First-principles data

[PBE+D3(BJ)] SnTiZr2Te8 in P2/m, #10: unit-cell volume (Z = 1) = 344.4 Å³, volume per atom = 28.70 Å³
[MACE-MPA-0+D3(BJ) (machine-learned potential)] Ca6S2OCl6 in P-31m, #162: unit-cell volume = 356.8 Å³, number of formula units Z = 1
[r²SCAN] Co3NaO6 in C2/m, #12: unit-cell volume (20 atoms) = 224.6 Å³, volume per atom = 11.23 Å³
[r²SCAN] AlScMgO4 in R3m, #160: unit-cell volume (hexagonal axes) = 225.8 Å³, number of formula units Z = 3
[r²SCAN] Zn4FeSc in F-43m, #216: unit-cell volume (Z = 4) = 354.0 Å³, volume per atom = 14.75 Å³
[PET-OMat-S (machine-learned potential)] ordered Ga0.25Al0.75P0.5As0.5 in Amm2, #38: unit-cell volume = 354.8 Å³, number of atoms in the cell = 16
[r2SCAN+rVV10] SnGaSbTe4 in R3m, #160: unit-cell volume (hexagonal axes, Z = 3) = 635.8 Å³
[PET-OMat-S+D3(BJ) (machine-learned potential)] CaNaAs in F-43m, #216: unit-cell volume (12 atoms) = 320.7 Å³
[r²SCAN] Sn5In3Au4 in P-43m, #215: unit-cell volume = 296.3 Å³, number of formula units Z = 1, volume per atom = 24.69 Å³
[Stillinger-Weber (force field)] HgZn5Te6 in P31m, #157: unit-cell volume = 350.4 Å³, number of formula units Z = 1
[PBE] VNbN2 in Ama2, #40: unit-cell volume = 313.8 Å³, number of atoms in the cell = 32
[r2SCAN+D3] NOBF4 in P2_12_12_1, #19: unit-cell volume (28 atoms) = 320.9 Å³, volume per atom = 11.46 Å³
[r2SCAN+rVV10] La2SrSe3 in Immm, #71: unit-cell volume (12 atoms) = 343.7 Å³
[PBEsol] SnAu2Te3 in Imm2, #44: unit-cell volume = 382.2 Å³, number of atoms in the cell = 12
[r2SCAN+rVV10] Ta2Sn2O7 in Fd-3m, #227: unit-cell volume (Z = 8) = 1191 Å³
[r²SCAN] WP2 in Cmc21: unit-cell volume (12 atoms) = 177.2 Å³
[r²SCAN] Pd6Ba2GeB in R-3m, #166: unit-cell volume (hexagonal axes, 30 atoms) = 583.2 Å³, volume per atom = 19.44 Å³
[r²SCAN] Li2BaSe2 in I4/mmm, #139: unit-cell volume = 231.0 Å³, number of atoms in the cell = 10, volume per atom = 23.10 Å³
[r²SCAN] ScAl2 in P6/mmm: unit-cell volume = 54.61 Å³, number of formula units Z = 1
[r²SCAN] ordered Hf0.5Zr0.5O2 in Pc, #7: unit-cell volume = 134.3 Å³, number of atoms in the cell = 12
[PET-OMAD-S (machine-learned potential)] Cu3SbSe4 in I-42m: unit-cell volume (Z = 2) = 353.9 Å³, volume per atom = 22.12 Å³
[PBE] Fe3Co3Ga2C in P4mm: unit-cell volume = 101.5 Å³, number of formula units Z = 1
[r²SCAN] Hf2Zr2PtAu3 in I4mm: unit-cell volume (Z = 2) = 309.6 Å³
[LDA] In2MgSe4 in P-42m, #111: unit-cell volume = 186.2 Å³, number of formula units Z = 1, volume per atom = 26.60 Å³
[SevenNet-0 (machine-learned potential)] Sn3Mg2O5 in Imm2, #44: unit-cell volume = 347.2 Å³, number of formula units Z = 2
[vdW-DF-cx] SrLaAgAl in F-43m: unit-cell volume (Z = 4) = 448.5 Å³
[r2SCAN+rVV10] OsLa3I3 in P2_1/m, #11: unit-cell volume (14 atoms) = 509.9 Å³, volume per atom = 36.42 Å³
[r²SCAN] AuCuCa2As2 in P-6m2, #187: unit-cell volume (Z = 1) = 127.6 Å³
[r2SCAN+D3(BJ)-ATM+SOC] CdZn5Te6 in P31m, #157: unit-cell volume = 350.4 Å³, number of atoms in the cell = 12
[r²SCAN] Sn2Co in I4/mcm, #140: unit-cell volume (Z = 4) = 217.8 Å³
[PBEsol] defect chalcopyrite Ga2MnSe4: unit-cell volume (14 atoms) = 338.9 Å³, volume per atom = 24.21 Å³
[PBE] Al8N5P3 in P3m1: unit-cell volume = 222.4 Å³, number of formula units Z = 1